compound & space group & case & method & remark & configurational energy (P63/mmc ordering taken as zero) [meV per atom] \\
\hline
trigonal Sc2GeTe & P3m1, no. 156 & P3m1 site ordering, fraction of unlike pairs = 25% & BEEF-vdW & doubtful: it includes the strain energy of another functional's geometry & 126.8 \\